Calculated properties

BaPd2SnP (P4/nmm) | DFT (r2SCAN) | luminous transmittance T_lum for a 10 nm thin film 53 % | width of the energy range where the principal components of Re ε differ in sign 0.00 eV | avg. Im ε_inter for λ from 800 to 2500 nm 26
BiAlSe2 (R-3m) | r2SCAN+rVV10 | luminous transmittance T_lum for a 10 nm thin film 36 % | width of the energy range where the principal components of Re ε differ in sign 1.28 eV | avg. Im ε_inter for λ from 800 to 2500 nm 0.69